DFT results

| Compound | Space group | Case | Method | Remark | Lowest stable charge [e] |
|---|---|---|---|---|---|
| bixbyite indium oxide | Ia-3, no. 206 | complex of a Ga dopant on an In site and a missing In atom | HSE06 | shallow levels aren't counted | -3 |
| HfZrO4 | Pc | W on Hf's site next to interstitial H, an ordered alloy | HSE06 | some electrons of W_Hf–H_i(-5) may be the host's own; W_Hf–H_i(-5) may not be converged; the host may rearrange around W_Hf–H_i(-5); shallow levels aren't counted | -5 |
| ferroelectric orthorhombic hafnium oxide | - | complex of a Si dopant on a Hf site and an O self-interstitial | HSE06 | some electrons of Si_Hf–O_i(-4) may be the host's own; shallow levels aren't counted | -4 |
| cubic zinc selenide | - | complex of a Cl dopant on a Se site and a missing Se atom | HSE06 | the host may rearrange around Cl_Se–v_Se(-1); shallow levels aren't counted | -1 |